Crystal  Symmetry  Functional  Remark  Result
Ag6SrF8  R-3, No. 148  r²SCAN + spin-orbit coupling  The undoped crystal's own electrons and holes change the coefficient by 10 μV/K or more up to 10¹⁸ per cm³ at 600 K and up to 10¹⁹ at 900 K, and the second set's often at heavier doping and lower temperature too. Those values, of which some even have their sign reversed, hang on the gap, and on giving electrons and holes the same relaxation time. r2SCAN usually makes a gap too narrow. HSE06 gives these bands a gap of 2.39 eV; The holes are so heavy that they may hop rather than move in bands, which the calculation assumes  undoped electrical conductivity over relaxation time along the a axis at 900 K 0.022 ×10¹⁸ per Ω m s; intrinsic c-axis conductivity normalised by the relaxation time τ at 900 K 0.021 ×10¹⁸ per Ω m s
AlB2-type MgB2  P6/mmm, No. 191  HSE06 + spin-orbit coupling  -  undoped electrical conductivity over relaxation time along the a axis at 300 K 1100 ×10¹⁸ per Ω m s; undoped electrical conductivity over relaxation time along the a axis at 600 K 1100 ×10¹⁸ per Ω m s; undoped electrical conductivity over relaxation time along the a axis at 900 K 1100 ×10¹⁸ per Ω m s; intrinsic c-axis conductivity normalised by the relaxation time τ at 300 K 1100 ×10¹⁸ per Ω m s; intrinsic c-axis conductivity normalised by the relaxation time τ at 600 K 1100 ×10¹⁸ per Ω m s; intrinsic c-axis conductivity normalised by the relaxation time τ at 900 K 1100 ×10¹⁸ per Ω m s
FeTaP  Pnma, No. 62  r²SCAN + spin-orbit coupling  The undoped crystal's own electrons and holes change the coefficient by 10 μV/K or more up to 10²¹ per cm³ at 300 K, up to 10²¹ at 600 K and up to 10²¹ at 900 K, and the second set's often at heavier doping and lower temperature too. Those values, of which some even have their sign reversed, hang on the overlap, and on giving electrons and holes the same relaxation time. r2SCAN can close a real gap. HSE06 gives these bands no gap  intrinsic c-axis conductivity normalised by the relaxation time τ at 300 K 62 ×10¹⁸ per Ω m s; intrinsic c-axis conductivity normalised by the relaxation time τ at 600 K 61 ×10¹⁸ per Ω m s; intrinsic c-axis conductivity normalised by the relaxation time τ at 900 K 61 ×10¹⁸ per Ω m s
Cu2Mg2Ba3Sb4  P-3m1, No. 164  HSE06 + spin-orbit coupling  -  ratio of electrical conductivity to relaxation time at 300 K without doping 4.8e-05 ×10¹⁸ per Ω m s; ratio of electrical conductivity to relaxation time at 600 K without doping 0.031 ×10¹⁸ per Ω m s; ratio of electrical conductivity to relaxation time at 900 K without doping 0.32 ×10¹⁸ per Ω m s
La2CaTe4  I-42d, No. 122  HSE06 + spin-orbit coupling  -  ratio of electrical conductivity to relaxation time at 900 K without doping 0.00042 ×10¹⁸ per Ω m s
ilmenite-type SnTiO3  R-3, No. 148  r²SCAN + spin-orbit coupling  -  undoped electrical conductivity over relaxation time along the a axis at 900 K 0.0084 ×10¹⁸ per Ω m s; intrinsic c-axis conductivity normalised by the relaxation time τ at 900 K 0.0054 ×10¹⁸ per Ω m s
CoWB  Pnma, No. 62  HSE06 + spin-orbit coupling  -  ratio of electrical conductivity to relaxation time at 300 K without doping 94 ×10¹⁸ per Ω m s; ratio of electrical conductivity to relaxation time at 600 K without doping 96 ×10¹⁸ per Ω m s; ratio of electrical conductivity to relaxation time at 900 K without doping 100 ×10¹⁸ per Ω m s
Sr2CrN3  P-1  r²SCAN + spin-orbit coupling  The undoped crystal's own electrons and holes change the coefficient by 10 μV/K or more up to 10¹⁸ per cm³ at 600 K and up to 10¹⁹ at 900 K, and the second set's often at heavier doping and lower temperature too. Those values, of which some even have their sign reversed, hang on the gap, and on giving electrons and holes the same relaxation time. r2SCAN usually makes a gap too narrow. HSE06 gives these bands a gap of 1.94 eV  undoped electrical conductivity over relaxation time along the best-conducting direction at 600 K 0.0033 ×10¹⁸ per Ω m s; undoped electrical conductivity over relaxation time along the best-conducting direction at 900 K 0.098 ×10¹⁸ per Ω m s; undoped electrical conductivity over relaxation time along the second principal axis at 600 K 0.0015 ×10¹⁸ per Ω m s; undoped electrical conductivity over relaxation time along the second principal axis at 900 K 0.043 ×10¹⁸ per Ω m s; electrical conductivity divided by relaxation time (undoped, third-best conducting axis, 600 K) 0.00086 ×10¹⁸ per Ω m s; electrical conductivity divided by relaxation time (undoped, third-best conducting axis, 900 K) 0.026 ×10¹⁸ per Ω m s
Ge3SeS2  P21/m, No. 11  r²SCAN + spin-orbit coupling  The undoped crystal's own electrons and holes change the coefficient by 10 μV/K or more up to 10¹⁸ per cm³ at 600 K and up to 10¹⁹ at 900 K, and the second set's often at heavier doping and lower temperature too. Those values, of which some even have their sign reversed, hang on the gap, and on giving electrons and holes the same relaxation time. r2SCAN usually makes a gap too narrow. HSE06 gives these bands a gap of 0.88 eV  undoped electrical conductivity over relaxation time along the best-conducting direction at 300 K 2.4e-05 ×10¹⁸ per Ω m s; undoped electrical conductivity over relaxation time along the best-conducting direction at 600 K 0.022 ×10¹⁸ per Ω m s; undoped electrical conductivity over relaxation time along the best-conducting direction at 900 K 0.27 ×10¹⁸ per Ω m s; undoped electrical conductivity over relaxation time along the second principal axis at 300 K 1.8e-05 ×10¹⁸ per Ω m s; undoped electrical conductivity over relaxation time along the second principal axis at 600 K 0.020 ×10¹⁸ per Ω m s; undoped electrical conductivity over relaxation time along the second principal axis at 900 K 0.26 ×10¹⁸ per Ω m s
Zn2CaP2  P-3m1, No. 164  r²SCAN + spin-orbit coupling  The undoped crystal's own electrons and holes change the coefficient by 10 μV/K or more up to 10¹⁸ per cm³ at 900 K, and the second set's often at heavier doping and lower temperature too. Those values hang on the gap, and on giving electrons and holes the same relaxation time. r2SCAN usually makes a gap too narrow. HSE06 gives these bands a gap of 1.51 eV  undoped electrical conductivity over relaxation time along the a axis at 600 K 0.00027 ×10¹⁸ per Ω m s; undoped electrical conductivity over relaxation time along the a axis at 900 K 0.018 ×10¹⁸ per Ω m s; intrinsic c-axis conductivity normalised by the relaxation time τ at 600 K 9.3e-05 ×10¹⁸ per Ω m s; intrinsic c-axis conductivity normalised by the relaxation time τ at 900 K 0.0067 ×10¹⁸ per Ω m s
Ba2Sr2P2O  I4/mmm  r²SCAN + spin-orbit coupling  The undoped crystal's own electrons and holes change the coefficient by 10 μV/K or more up to 10¹⁸ per cm³ at 900 K, and the second set's often at heavier doping and lower temperature too. Those values hang on the gap, and on giving electrons and holes the same relaxation time. r2SCAN usually makes a gap too narrow. HSE06 gives these bands a gap of 1.19 eV  undoped electrical conductivity over relaxation time along the a axis at 600 K 0.0011 ×10¹⁸ per Ω m s; undoped electrical conductivity over relaxation time along the a axis at 900 K 0.037 ×10¹⁸ per Ω m s; intrinsic c-axis conductivity normalised by the relaxation time τ at 600 K 0.00024 ×10¹⁸ per Ω m s; intrinsic c-axis conductivity normalised by the relaxation time τ at 900 K 0.0079 ×10¹⁸ per Ω m s
ordered AgIn0.5Al0.5Se2  I-4, No. 82  r²SCAN + spin-orbit coupling  The undoped crystal's own electrons and holes change the coefficient by 10 μV/K or more up to 10¹⁸ per cm³ at 900 K, and the second set's often at heavier doping and lower temperature too. Those values hang on the gap, and on giving electrons and holes the same relaxation time. r2SCAN usually makes a gap too narrow. HSE06 gives these bands a gap of 1.57 eV  ratio of electrical conductivity to relaxation time at 600 K without doping 0.00024 ×10¹⁸ per Ω m s; ratio of electrical conductivity to relaxation time at 900 K without doping 0.014 ×10¹⁸ per Ω m s
ordered AgTe0.5S0.5  Cmc21, No. 36  HSE06 + spin-orbit coupling  -  intrinsic c-axis conductivity normalised by the relaxation time τ at 300 K 5.4 ×10¹⁸ per Ω m s; intrinsic c-axis conductivity normalised by the relaxation time τ at 600 K 7.3 ×10¹⁸ per Ω m s; intrinsic c-axis conductivity normalised by the relaxation time τ at 900 K 10 ×10¹⁸ per Ω m s
LuAsSe  Pnma, No. 62  r²SCAN + spin-orbit coupling  The undoped crystal's own electrons and holes change the coefficient by 10 μV/K or more up to 10¹⁹ per cm³ at 300 K, up to 10²⁰ at 600 K and up to 10²⁰ at 900 K, and the second set's often at heavier doping and lower temperature too. Those values, of which some even have their sign reversed, hang on the gap, and on giving electrons and holes the same relaxation time. r2SCAN usually makes a gap too narrow  intrinsic c-axis conductivity normalised by the relaxation time τ at 300 K 2.4 ×10¹⁸ per Ω m s; intrinsic c-axis conductivity normalised by the relaxation time τ at 600 K 8.7 ×10¹⁸ per Ω m s; intrinsic c-axis conductivity normalised by the relaxation time τ at 900 K 19 ×10¹⁸ per Ω m s
Ga3CuAs2Se2  P-4m2, No. 115  HSE06 + spin-orbit coupling  -  undoped electrical conductivity over relaxation time along the a axis at 600 K 0.00046 ×10¹⁸ per Ω m s; undoped electrical conductivity over relaxation time along the a axis at 900 K 0.018 ×10¹⁸ per Ω m s; intrinsic c-axis conductivity normalised by the relaxation time τ at 600 K 0.00042 ×10¹⁸ per Ω m s; intrinsic c-axis conductivity normalised by the relaxation time τ at 900 K 0.016 ×10¹⁸ per Ω m s
chalcopyrite GaAlAs2  I-42d  r²SCAN + spin-orbit coupling  -  ratio of electrical conductivity to relaxation time at 900 K without doping 0.00034 ×10¹⁸ per Ω m s
chalcopyrite-type ZnSiP2  -  r²SCAN + spin-orbit coupling  -  ratio of electrical conductivity to relaxation time at 900 K without doping 0.00061 ×10¹⁸ per Ω m s
TeSe2  C2  HSE06 + spin-orbit coupling  -  undoped electrical conductivity over relaxation time along the best-conducting direction at 600 K 0.00044 ×10¹⁸ per Ω m s; undoped electrical conductivity over relaxation time along the best-conducting direction at 900 K 0.028 ×10¹⁸ per Ω m s; undoped electrical conductivity over relaxation time along the second principal axis at 600 K 0.00021 ×10¹⁸ per Ω m s; undoped electrical conductivity over relaxation time along the second principal axis at 900 K 0.013 ×10¹⁸ per Ω m s; electrical conductivity divided by relaxation time (undoped, third-best conducting axis, 600 K) 0.00018 ×10¹⁸ per Ω m s; electrical conductivity divided by relaxation time (undoped, third-best conducting axis, 900 K) 0.011 ×10¹⁸ per Ω m s
MgGeP2  P-4m2, No. 115  HSE06 + spin-orbit coupling  -  ratio of electrical conductivity to relaxation time at 600 K without doping 0.00072 ×10¹⁸ per Ω m s; ratio of electrical conductivity to relaxation time at 900 K without doping 0.037 ×10¹⁸ per Ω m s
SnCdCu2Te2S2  Fmm2, No. 42  r²SCAN + spin-orbit coupling  The undoped crystal's own electrons and holes change the coefficient by 10 μV/K or more up to 10¹⁹ per cm³ at 300 K, up to 10²⁰ at 600 K and up to 10²⁰ at 900 K, and the second set's often at heavier doping and lower temperature too. Those values, of which some even have their sign reversed, hang on the gap, and on giving electrons and holes the same relaxation time. r2SCAN usually makes a gap too narrow. HSE06 gives these bands a gap of 0.53 eV  intrinsic c-axis conductivity normalised by the relaxation time τ at 300 K 0.28 ×10¹⁸ per Ω m s; intrinsic c-axis conductivity normalised by the relaxation time τ at 600 K 1.4 ×10¹⁸ per Ω m s; intrinsic c-axis conductivity normalised by the relaxation time τ at 900 K 3.3 ×10¹⁸ per Ω m s
InBiS2  R-3m, No. 166  r²SCAN + spin-orbit coupling  The undoped crystal's own electrons and holes change the coefficient by 10 μV/K or more up to 10²¹ per cm³ at 300 K, up to 10²¹ at 600 K and up to 10²¹ at 900 K, and the second set's often at heavier doping and lower temperature too. Those values, of which some even have their sign reversed, hang on the overlap, and on giving electrons and holes the same relaxation time. r2SCAN can close a real gap. HSE06 gives these bands no gap  ratio of electrical conductivity to relaxation time at 300 K without doping 300 ×10¹⁸ per Ω m s; ratio of electrical conductivity to relaxation time at 600 K without doping 300 ×10¹⁸ per Ω m s; ratio of electrical conductivity to relaxation time at 900 K without doping 300 ×10¹⁸ per Ω m s
CuAgSr2O4  P4/mmm, No. 123  HSE06 + spin-orbit coupling  -  ratio of electrical conductivity to relaxation time at 300 K without doping 130 ×10¹⁸ per Ω m s; ratio of electrical conductivity to relaxation time at 600 K without doping 130 ×10¹⁸ per Ω m s; ratio of electrical conductivity to relaxation time at 900 K without doping 130 ×10¹⁸ per Ω m s
PdPS  Pbcn  r²SCAN + spin-orbit coupling  The undoped crystal's own electrons and holes change the coefficient by 10 μV/K or more up to 10¹⁹ per cm³ at 900 K, and the second set's often at heavier doping and lower temperature too. Those values, of which some even have their sign reversed, hang on the gap, and on giving electrons and holes the same relaxation time. r2SCAN usually makes a gap too narrow. HSE06 gives these bands a gap of 1.80 eV  undoped electrical conductivity over relaxation time along the a axis at 600 K 0.00065 ×10¹⁸ per Ω m s; undoped electrical conductivity over relaxation time along the a axis at 900 K 0.026 ×10¹⁸ per Ω m s; σbb/τ at zero doping and T = 600 K 0.0010 ×10¹⁸ per Ω m s; σbb/τ at zero doping and T = 900 K 0.045 ×10¹⁸ per Ω m s; intrinsic c-axis conductivity normalised by the relaxation time τ at 600 K 0.0015 ×10¹⁸ per Ω m s; intrinsic c-axis conductivity normalised by the relaxation time τ at 900 K 0.063 ×10¹⁸ per Ω m s
RuSbP  Pmn21, No. 31  HSE06 + spin-orbit coupling  -  undoped electrical conductivity over relaxation time along the a axis at 300 K 1.2e-05 ×10¹⁸ per Ω m s; undoped electrical conductivity over relaxation time along the a axis at 600 K 0.015 ×10¹⁸ per Ω m s; undoped electrical conductivity over relaxation time along the a axis at 900 K 0.23 ×10¹⁸ per Ω m s; σbb/τ at zero doping and T = 300 K 1.9e-05 ×10¹⁸ per Ω m s; σbb/τ at zero doping and T = 600 K 0.021 ×10¹⁸ per Ω m s; σbb/τ at zero doping and T = 900 K 0.29 ×10¹⁸ per Ω m s
ordered ZnTe0.8S0.2  Imm2, No. 44  r²SCAN + spin-orbit coupling  -  ratio of electrical conductivity to relaxation time at 900 K without doping 0.00078 ×10¹⁸ per Ω m s
Sr3Co(CN)3  P63/m  HSE06 + spin-orbit coupling  -  ratio of electrical conductivity to relaxation time at 900 K without doping 0.00039 ×10¹⁸ per Ω m s
BaSi7P10  P1, No. 1  HSE06 + spin-orbit coupling  -  ratio of electrical conductivity to relaxation time at 900 K without doping 0.0021 ×10¹⁸ per Ω m s
Au2BaGeTe4  I222, No. 23  r²SCAN + spin-orbit coupling  The undoped crystal's own electrons and holes change the coefficient by 10 μV/K or more up to 10¹⁹ per cm³ at 300 K, up to 10²⁰ at 600 K and up to 10²⁰ at 900 K, and the second set's often at heavier doping and lower temperature too. Those values hang on the overlap, and on giving electrons and holes the same relaxation time. r2SCAN can close a real gap. HSE06 gives these bands a gap of 0.11 eV  intrinsic c-axis conductivity normalised by the relaxation time τ at 300 K 2.7 ×10¹⁸ per Ω m s; intrinsic c-axis conductivity normalised by the relaxation time τ at 600 K 5.0 ×10¹⁸ per Ω m s; intrinsic c-axis conductivity normalised by the relaxation time τ at 900 K 7.3 ×10¹⁸ per Ω m s
BaAsF  Cmcm, No. 63  r²SCAN + spin-orbit coupling  The undoped crystal's own electrons and holes change the coefficient by 10 μV/K or more up to 10²⁰ per cm³ at 300 K, up to 10²¹ at 600 K and up to 10²¹ at 900 K, and the second set's often at heavier doping and lower temperature too. Those values, of which some even have their sign reversed, hang on the overlap, and on giving electrons and holes the same relaxation time. r2SCAN can close a real gap. HSE06 gives these bands no gap  ratio of electrical conductivity to relaxation time at 300 K without doping 220 ×10¹⁸ per Ω m s; ratio of electrical conductivity to relaxation time at 600 K without doping 230 ×10¹⁸ per Ω m s; ratio of electrical conductivity to relaxation time at 900 K without doping 230 ×10¹⁸ per Ω m s
SnInAuSe3  Cmcm, No. 63  r²SCAN + spin-orbit coupling  The undoped crystal's own electrons and holes change the coefficient by 10 μV/K or more up to 10¹⁹ per cm³ at 600 K and up to 10¹⁹ at 900 K, and the second set's often at heavier doping and lower temperature too. Those values hang on the gap, and on giving electrons and holes the same relaxation time. r2SCAN usually makes a gap too narrow. HSE06 gives these bands a gap of 0.63 eV  undoped electrical conductivity over relaxation time along the a axis at 300 K 0.0022 ×10¹⁸ per Ω m s; undoped electrical conductivity over relaxation time along the a axis at 600 K 0.18 ×10¹⁸ per Ω m s; undoped electrical conductivity over relaxation time along the a axis at 900 K 0.99 ×10¹⁸ per Ω m s; σbb/τ at zero doping and T = 300 K 0.0029 ×10¹⁸ per Ω m s; σbb/τ at zero doping and T = 600 K 0.26 ×10¹⁸ per Ω m s; σbb/τ at zero doping and T = 900 K 1.4 ×10¹⁸ per Ω m s
LiSi  I41/a, No. 88  r²SCAN + spin-orbit coupling  The undoped crystal's own electrons and holes change the coefficient by 10 μV/K or more up to 10¹⁹ per cm³ at 300 K, up to 10²⁰ at 600 K and up to 10²⁰ at 900 K, and the second set's often at heavier doping and lower temperature too. Those values, of which some even have their sign reversed, hang on the gap, and on giving electrons and holes the same relaxation time. r2SCAN usually makes a gap too narrow. HSE06 gives these bands a gap of 0.23 eV  ratio of electrical conductivity to relaxation time at 300 K without doping 0.71 ×10¹⁸ per Ω m s; ratio of electrical conductivity to relaxation time at 600 K without doping 3.2 ×10¹⁸ per Ω m s; ratio of electrical conductivity to relaxation time at 900 K without doping 7.8 ×10¹⁸ per Ω m s
GeSb2Te4  R3m  r²SCAN + spin-orbit coupling  The undoped crystal's own electrons and holes change the coefficient by 10 μV/K or more up to 10¹⁹ per cm³ at 300 K, up to 10²⁰ at 600 K and up to 10²⁰ at 900 K, and the second set's often at heavier doping and lower temperature too. Those values hang on the overlap, and on giving electrons and holes the same relaxation time. r2SCAN can close a real gap. HSE06 gives these bands no gap  ratio of electrical conductivity to relaxation time at 300 K without doping 4.7 ×10¹⁸ per Ω m s; ratio of electrical conductivity to relaxation time at 600 K without doping 6.0 ×10¹⁸ per Ω m s; ratio of electrical conductivity to relaxation time at 900 K without doping 8.1 ×10¹⁸ per Ω m s